{"compound": "VTiSe₃Te", "space_group": "Pm", "method": "r²SCAN+D3(BJ)", "remark": "another spin order may be lower", "total magnetic moment per formula unit [μB]": 1.34}